DFT results

Q: What does r²SCAN give for GaBiSbO6 in P-31c, No. 163?
A: The average Bader volume of Bi is 15.7 Å3, the average Bader volume of Ga is 6.9 Å3, the average Bader volume of Sb is 8.9 Å3 and the average Bader volume of O is 13.2 Å3.

Q: What does r²SCAN give for Ga2LaSr in P2_1/m, No. 11?
A: The average Bader volume of Sr is 23.1 Å3, the average Bader volume of La is 27.5 Å3 and the average Bader volume of Ga is 34.0 Å3.

Q: What does r²SCAN give for NaInPO4F in C2/c, No. 15?
A: The average Bader volume of Na is 8.7 Å3, the average Bader volume of In is 11.1 Å3, the average Bader volume of P is 2.8 Å3, the average Bader volume of O is 16.2 Å3 and the average Bader volume of F is 13.3 Å3.

Q: What does r²SCAN give for Sn6In5Sr4 in Cmc2_1, No. 36?
A: The average Bader volume of Sr is 21.6 Å3, the average Bader volume of In is 29.6 Å3 and the average Bader volume of Sn is 39.7 Å3.

Q: What does r²SCAN give for Ta2Sr3O8 in C2/c, No. 15?
A: The average Bader volume of Sr is 17.4 Å3, the average Bader volume of Ta is 9.8 Å3 and the average Bader volume of O is 15.9 Å3.

Q: What does r2SCAN+rVV10 give for Tl2AcSbS4 in Imma?
A: The average Bader volume of Tl is 30.4 Å3, the average Bader volume of Ac is 24.7 Å3, the average Bader volume of Sb is 21.5 Å3 and the average Bader volume of S is 29.2 Å3.

Q: What does r²SCAN give for Ir5Sc2B4 in Fmmm, No. 69?
A: The average Bader volume of Sc is 11.1 Å3, the average Bader volume of Ir is 18.4 Å3 and the average Bader volume of B is 7.5 Å3.

Q: What does r²SCAN give for MgZrTa in Cmme?
A: The average Bader volume of Mg is 17.9 Å3, the average Bader volume of Zr is 24.2 Å3 and the average Bader volume of Ta is 20.4 Å3.

Task: estimate the r2SCAN+U+rVV10 result for Fe(SO4)2 in C2/m.
Answer: average Bader volume of Fe 7.5 Å3, average Bader volume of S 3.7 Å3 and average Bader volume of O 15.4 Å3

Task: estimate the r2SCAN+U result for PuSbO5 in C2/c.
Answer: average Bader volume of Pu 14.8 Å3, average Bader volume of Sb 9.0 Å3 and average Bader volume of O 14.6 Å3

Task: estimate the r²SCAN result for Ba2Ca3Pt2 in C2/m.
Answer: average Bader volume of Ba 36.2 Å3, average Bader volume of Ca 23.7 Å3 and average Bader volume of Pt 47.8 Å3

Q: What does r²SCAN give for Y11Lu5O24 in P1, No. 1?
A: The average Bader volume of Lu is 12.5 Å3, the average Bader volume of Y is 12.8 Å3 and the average Bader volume of O is 15.8 Å3.

Q: What does r²SCAN give for Cs2RbCoC6N6 in P2_1/c, No. 14?
A: The average Bader volume of Cs is 40.2 Å3, the average Bader volume of Rb is 28.0 Å3, the average Bader volume of Co is 7.7 Å3, the average Bader volume of C is 10.7 Å3 and the average Bader volume of N is 24.5 Å3.

Q: What does r2SCAN+U give for Pu2RbCs3Br9 in C2/m, No. 12?
A: The average Bader volume of Cs is 42.9 Å3, the average Bader volume of Rb is 28.4 Å3, the average Bader volume of Pu is 22.9 Å3 and the average Bader volume of Br is 44.0 Å3.

Task: estimate the r²SCAN result for Ba2PdGa3Al4 in P-4m2.
Answer: average Bader volume of Ba 25.9 Å3, average Bader volume of Pd 27.9 Å3, average Bader volume of Ga 27.8 Å3 and average Bader volume of Al 15.1 Å3

Q: What does r²SCAN give for CaScNi2Al4 in Amm2?
A: The average Bader volume of Ca is 12.9 Å3, the average Bader volume of Sc is 12.4 Å3, the average Bader volume of Ni is 27.3 Å3 and the average Bader volume of Al is 13.9 Å3.